[r²SCAN+rVV10] LaCoGe3 in I4mm: total magnetic moment = 0.00 μB/formula unit
[r²SCAN+U] orthorhombic Mg8Ni15CrO24 in Cmm2, no. 35 (remark: the magnetic order is undecided): magnetic moment = 2.00 μB/formula unit
[DFT-r2SCAN] KBaZn2As2 in P63/mmc: magnetic moment = 0.00 μB per formula unit
[r²SCAN+U] monoclinic Tl2W3MoO12 in C2/m, no. 12: magnetic moment = 2.00 μB per formula unit
[DFT-r2SCAN] hexagonal Ca10Si3O12(SO4)3F2 in P-6, no. 174: net moment = 0.00 μB/formula unit
[DFT-r2SCAN] hexagonal NaFeH3 in P6_3/mmc, no. 194 (remark: another spin order may be lower): net magnetic moment = 1.98 μB per formula unit
[PBEsol+SOC] tetragonal NpGa6 in P4/mmm, no. 123: magnetic moment = 0.00 μB/formula unit
[DFT-r2SCAN] V5Ru2Pt3 in P4/mmm: total magnetic moment per formula unit = 0.11 μB
[DFT-r2SCAN] hexagonal CoCu3In2 in P6_3/mmc, no. 194: net moment = 0.00 μB/formula unit
[DFT-PBEsol] monoclinic Fe2Nb2O7 in C2/m, no. 12 (remark: other calculations of this phase find no net moment): magnetic moment = 8.00 μB per formula unit
[DFT-r2SCAN] monoclinic CsAsF4 in P2_1, no. 4: total spin moment = 0.00 μB per formula unit
[DFT-PBEsol] tetragonal Co4Ni5In in P4/mmm, no. 123 (remark: another spin order may be lower): magnetic moment per formula unit = 9.66 μB
[DFT-r2SCAN] monoclinic Ba2MgMoN4 in P2_1, no. 4: net magnetic moment = 0.00 μB per formula unit
[DFT-r2SCAN] Pd4Be7Si in R-3m: net magnetic moment = 0.00 μB/formula unit
[DFT (LDA)] MnZnSe2 in C2/m: magnetic moment per formula unit = 0.00 μB
[DFT-r2SCAN] tetragonal NdRuSi in P4/nmm, no. 129 (remark: 4f moments left out): magnetic moment = 0.00 μB per formula unit